Calculated properties

- LaPt4Sn12 [Im-3]: r²SCAN cell volume 844.9 Å³, number of atoms in the cell 34
- Rb3FeS3 [Cmce]: r2SCAN+rVV10 unit cell volume 1670 Å³, number of atoms in the cell 56
- HfTa2C3 [P-3m1]: revTPSS cell volume 68.52 Å³, number of atoms in the cell 6
- Li12Ba6Fe6InAl5As16P2 [Pmm2]: r²SCAN cell volume V 984.0 Å³, number of atoms in the cell 48
- HfPdGa [P-6m2]: SCAN+rVV10 conventional cell volume (3 atoms) 49.42 Å³
- CdHgZnTe3 [Imm2]: LDA volume of the unit cell 378.1 Å³, number of atoms in the cell 12
- Ti2Ni4ZnAl [P-3m1]: HSE06 unit cell volume (8 atoms) 104.0 Å³
- SrMgPd2In4 [Amm2]: r²SCAN cell volume (16 atoms) 361.3 Å³, volume per atom 22.58 Å³
- Ca2Pb3O8 [C2/m]: r²SCAN unit cell volume 396.8 Å³, number of formula units Z 2, volume per atom 15.26 Å³
- Li2NbBiO6 [R-3]: PBEsol cell volume (hexagonal axes) 336.6 Å³, number of atoms in the cell 30
- Nb4CrOsB4 [P4/m]: OFR2 volume of the conventional unit cell 115.3 Å³, number of formula units Z 1, volume per atom 11.53 Å³
- Ti2IrPtNi2Tl2 [P-4m2]: SOGGA unit cell volume (Z = 1) 122.3 Å³, volume per atom 15.28 Å³
- Sr2ZrTiO6 [P4/mmm]: PBEsol conventional cell volume 130.3 Å³, number of formula units Z 1
- B2 LaMg: revPBE unit cell volume 63.86 Å³, number of formula units Z 1, volume per atom 31.93 Å³
- TaMo2C [P63/mmc]: MACE-MPA-0 (machine-learned potential) cell volume (8 atoms) 112.5 Å³
- TiNb3 [P4/nmm]: HSE06 unit cell volume (8 atoms) 140.9 Å³
- CsHgSb [Pbca]: r²SCAN volume of the conventional unit cell 961.7 Å³, number of atoms in the cell 24
- Ga2TaNbO8 [Cm]: BEEF-vdW unit cell volume 310.4 Å³, number of formula units Z 2
- Si3As4 [P63/m]: r²SCAN unit-cell volume 346.8 Å³, number of formula units Z 2
- Sc2CoPd [P4/mmm]: rMS-RPBEl cell volume V 68.14 Å³, number of atoms in the cell 4
- TaRh2Al [P4/mmm]: PBEsol unit cell volume (4 atoms) 57.04 Å³
- LaAs2 (lanthanum diarsenide) [P21/m]: HSE06 unit cell volume (Z = 2) 147.9 Å³, volume per atom 24.65 Å³
- CrGa [Cmcm]: PET-OMat-S (machine-learned potential) (remark: doubtful: it relaxed to a cell whose proportions differ from the given one's by over 8%) unit-cell volume (8 atoms) 114.0 Å³
- spinel CuRh2S4 [Fd-3m]: r²SCAN cell volume (56 atoms) 942.6 Å³, volume per atom 16.83 Å³